Crystal, Space group, System, Functional, Remark, Result
gray tin (tin), -, isolated Ru impurity, r2SCAN, it replaces Sn, heat of solution from its element 2.03 eV; heat of solution at saturation 2.59 eV; change of volume -22.3 Å³ per solute atom
La5Ir2, No. 15, isolated Sc impurity, r2SCAN, it replaces La; with a chemical potential of -0.07 eV for the replaced atom, heat of solution from its element -0.06 eV
ZrMn6Ge6, No. 191, isolated Ga impurity, r2SCAN, it replaces Ge; with a chemical potential of 0.0 eV for the replaced atom, heat of solution from its element -0.13 eV
alpha-titanium, -, isolated Sr impurity, r2SCAN, it replaces Ti, heat of solution from its element 3.29 eV; heat of solution at saturation 3.29 eV; change of volume 14.7 Å³ per solute atom; strongest binding with a neighbouring vacancy 1.22 eV
Co3GaAl3, R-3m, dilute Cu solute, r2SCAN, it replaces Co; with a chemical potential of -0.84 eV for the replaced atom, heat of solution from its element -0.21 eV
perovskite calcium ruthenium trioxide, -, isolated Si impurity, r2SCAN, it replaces Ru; with a chemical potential of -1.4 eV for the replaced atom, heat of solution from its element -5.79 eV
Co2Si, Pnma, dilute Pd solute, r2SCAN, it replaces Co; with a chemical potential of 0.0 eV for the replaced atom, heat of solution from its element 0.14 eV
TbRhZn, Pnma, dilute Mo solute, r2SCAN, it replaces Zn; with a chemical potential of -0.47 eV for the replaced atom, heat of solution from its element 1.34 eV
delta-niobium nitride, -, dilute F_N defect, r2SCAN, with a chemical potential of -1.78 eV for the replaced atom, heat of solution from its element -2.55 eV